Calculated properties

When Mg$_{4}$CdTe$_{5}$ (P3m1) is calculated with r²SCAN+rVV10 and r²SCAN, the position of the strongest Raman peak is 141 1/cm, the area % of the strongest Raman peak is 25, the Raman scattering efficiency of the most intense mode is 20 ×10⁻⁹ per cm per sr, the Raman efficiency summed over all modes is 81 ×10⁻⁹ per cm per sr and the average electronic dielectric constant is 5.37.

When La$_{3}$Pt$_{4}$Ga$_{7}$ (C2/m) is calculated with r²SCAN, the unscreened Drude plasma frequency ħω_p is 3.19 eV, the smallest principal Drude plasma energy ħω_p is 2.48 eV, the energy of the lowest-lying plasmon is 13.66 eV, the localised surface plasmon Q factor (−ε$_{1}$/ε$_{2}$) for 633 nm light is 0.37, the solar-weighted absorptance of an optically thick sample is 37 % and the T$_{lum}$ (film thickness 10 nm) is 24 %.